compound & space group & theory & electronic DOS in a window of about ±0.2 eV centered on the Fermi energy [states/eV per atom] \\
\hline
Ru-Co-Al compound Ru$_3$CoAl$_4$ & I4/mmm, tetragonal & HSEsol & 0.384 \\